Calculated properties

La4InSbS9 (P41212) by RPBE → ΔHf -1.6 eV atom⁻¹
LaRh3Ge2 (Imma) by r²SCAN → unscreened Drude plasma energy 2.45 eV, minimum unscreened ħω_p over polarizations 1.81 eV, position of the lowest plasmon resonance 14.44 eV, fraction of incident sunlight absorbed by an opaque specimen 46 %, visible light transmittance of a 10 nm film 25 %, width of the hyperbolic region 0.00 eV
lithium cobalt germanide (LiCoGe2) (No. 225) by r²SCAN → shear modulus μ 24 GPa, Young's modulus 68 GPa
barium rhodium bismuth oxide (BaRhBiO6) (No. 149) by BEEF-vdW → total magnetic moment per atom 0.2 Bohr magnetons per atom